Computed values

We ran r²SCAN on gupeiite (Fe3Si) and found that its unit cell volume is 177.1 Å³ and its number of atoms in the cell is 16.

We ran r²SCAN on NbMoO5 in Pmma, orthorhombic and found that its unit cell volume is 172.8 Å³, its number of atoms in the cell is 14 and its volume per atom is 12.35 Å³.

We ran r²SCAN on YbTe3O8 in P-1, triclinic and found that its unit cell volume (24 atoms) is 322.6 Å³.

We ran r²SCAN on LaPd2Sb2 in P4/nmm and found that its unit cell volume (10 atoms) is 229.7 Å³ and its volume per atom is 22.97 Å³.

When ScAg2Al in Fm-3m, cubic is calculated with LDA, the unit cell volume is 266.9 Å³ and the number of atoms in the cell is 16.

When YInSc2Al2N6 in Cm is calculated with r²SCAN, the unit cell volume (Z = 2) is 267.3 Å³ and the volume per atom is 11.14 Å³.

When NaUF5·H2O in P2_1/c, monoclinic is calculated with r2SCAN+U, the unit cell volume (40 atoms) is 462.8 Å³ and the volume per atom is 11.57 Å³.

We ran revPBE+D3 on α-Ga4GeO8 in C2/m, monoclinic and found that its unit cell volume is 295.1 Å³, its number of atoms in the cell is 26 and its volume per atom is 11.35 Å³.

We ran r2SCAN+rVV10 on C10H10Cl2N2O4 in P2_1/c, monoclinic and found that its unit cell volume (Z = 2) is 520.8 Å³.

We ran PBEsol on K6AuCuO2 in P-6m2 and found that its unit cell volume is 302.1 Å³, its number of formula units Z is 1 and its volume per atom is 30.21 Å³.

When CuGaSe2 in R-3m, rhombohedral is calculated with PBEsol, the unit cell volume (hexagonal axes) is 268.4 Å³, the number of formula units Z is 3 and the volume per atom is 22.37 Å³.

When CsSc(SeO3)2 in Pnma, orthorhombic is calculated with r²SCAN, the unit cell volume is 696.8 Å³ and the number of atoms in the cell is 40.